We ran r2SCAN on Sc3ZnB5 [Cmcm] (spin-orbit: if heavy) and found that its electrical resistivity of a square nanowire 8 nm wide at 300 K (r2SCAN, with any SOC correction) is 19.8 micro-ohm cm.